First-principles data

r2SCAN, harmonic predicts that Cd₂Na₂OTe₂ [I4/mmm] has an ω_upper/ω_lower of the lowest phonon gap (r2SCAN, 1 if none) of 1.12, a zero-point energy (ZPE) calculated with r2SCAN of 24.6 meV atom⁻¹ and a r2SCAN phonon entropy S_ph(298 K) of 290.5 J/(mol K).
r2SCAN, harmonic gives InHgAc₂ [Pmma] an ω_upper/ω_lower of the lowest phonon gap (r2SCAN, 1 if none) of 1, a zero-point energy (ZPE) calculated with r2SCAN of 11.1 meV atom⁻¹ and a r2SCAN phonon entropy S_ph(298 K) of 235.2 J/(mol K).
r2SCAN+rVV10, harmonic gives Ag2CdGeSe4 [I-4] an ω_upper/ω_lower of the lowest phonon gap (r2SCAN, 1 if none) of 1.24, a zero-point energy (ZPE) calculated with r2SCAN of 24.0 meV atom⁻¹ and a r2SCAN phonon entropy S_ph(298 K) of 350.4 J/(mol K).
r2SCAN, harmonic predicts that perovskite NaSbO3 [Pnma] has an ω_upper/ω_lower of the lowest phonon gap (r2SCAN, 1 if none) of 1.17, a zero-point energy (ZPE) calculated with r2SCAN of 66.2 meV atom⁻¹ and a r2SCAN phonon entropy S_ph(298 K) of 94.0 J/(mol K).
r2SCAN, harmonic gives Ru₂Ta₃ [R3̄m] an ω_upper/ω_lower of the lowest phonon gap (r2SCAN, 1 if none) of 1, a zero-point energy (ZPE) calculated with r2SCAN of 27.1 meV atom⁻¹ and a r2SCAN phonon entropy S_ph(298 K) of 177.5 J/(mol K).
harmonic phonons (r2SCAN, with PBEsol+U's Born charges) predicts that AlInMnS₄ [Pnma] has an ω_upper/ω_lower of the lowest phonon gap (r2SCAN, 1 if none) of 1.11, a zero-point energy (ZPE) calculated with r2SCAN of 41.0 meV atom⁻¹, a r2SCAN phonon entropy S_ph(298 K) of 202.3 J/(mol K) and a C_V(298 K) from r2SCAN harmonic phonons of 156.1 J/(mol K).
r2SCAN, harmonic predicts that Ce₃La₆N₁₀ [C2/m] has an ω_upper/ω_lower of the lowest phonon gap (r2SCAN, 1 if none) of 1.03, a zero-point energy (ZPE) calculated with r2SCAN of 41.3 meV atom⁻¹ and a r2SCAN phonon entropy S_ph(298 K) of 560 J/(mol K).
r2SCAN, harmonic predicts that Zr [Cmcm] has an ω_upper/ω_lower of the lowest phonon gap (r2SCAN, 1 if none) of 1, a zero-point energy (ZPE) calculated with r2SCAN of 22.8 meV atom⁻¹ and a r2SCAN phonon entropy S_ph(298 K) of 39.8 J/(mol K). As measured, Zr (P63/mmc) has a standard entropy of 9.5 cal/(mol K) (298 K).
r2SCAN, harmonic predicts that CsTe₂O₆ [R3̄m] has an ω_upper/ω_lower of the lowest phonon gap (r2SCAN, 1 if none) of 1.02, a zero-point energy (ZPE) calculated with r2SCAN of 60.4 meV atom⁻¹ and a r2SCAN phonon entropy S_ph(298 K) of 212.4 J/(mol K).
r2SCAN, harmonic gives Ti8N5 [R-3m] an ω_upper/ω_lower of the lowest phonon gap (r2SCAN, 1 if none) of 1.21, a zero-point energy (ZPE) calculated with r2SCAN of 69.9 meV atom⁻¹ and a r2SCAN phonon entropy S_ph(298 K) of 212 J/(mol K).
r2SCAN, harmonic gives Ge₂O₇B₂ [Cm] an ω_upper/ω_lower of the lowest phonon gap (r2SCAN, 1 if none) of 1.08, a zero-point energy (ZPE) calculated with r2SCAN of 102.6 meV atom⁻¹ and a r2SCAN phonon entropy S_ph(298 K) of 191 J/(mol K).
r2SCAN, harmonic gives YBiHf2O8 [P-1] an ω_upper/ω_lower of the lowest phonon gap (r2SCAN, 1 if none) of 1.01, a zero-point energy (ZPE) calculated with r2SCAN of 63.5 meV atom⁻¹ and a r2SCAN phonon entropy S_ph(298 K) of 247 J/(mol K).
r2SCAN+rVV10, harmonic predicts that TbSb3Se6 [P21/m] has an ω_upper/ω_lower of the lowest phonon gap (r2SCAN, 1 if none) of 1, a zero-point energy (ZPE) calculated with r2SCAN of 22.4 meV atom⁻¹ and a r2SCAN phonon entropy S_ph(298 K) of 421 J/(mol K).
r2SCAN, harmonic predicts that TlTh₃C₂ [P6₃/mmc] has an ω_upper/ω_lower of the lowest phonon gap (r2SCAN, 1 if none) of 2.13, a zero-point energy (ZPE) calculated with r2SCAN of 31.9 meV atom⁻¹ and a r2SCAN phonon entropy S_ph(298 K) of 230.4 J/(mol K).
r2SCAN, harmonic gives Ni₂SmSi₂ [I4/mmm] an ω_upper/ω_lower of the lowest phonon gap (r2SCAN, 1 if none) of 1.46, a zero-point energy (ZPE) calculated with r2SCAN of 40.5 meV atom⁻¹ and a r2SCAN phonon entropy S_ph(298 K) of 140.5 J/(mol K).
r2SCAN+rVV10, harmonic gives In3Se2 [R-3m] an ω_upper/ω_lower of the lowest phonon gap (r2SCAN, 1 if none) of 1, a zero-point energy (ZPE) calculated with r2SCAN of 17.1 meV atom⁻¹ and a r2SCAN phonon entropy S_ph(298 K) of 238.0 J/(mol K).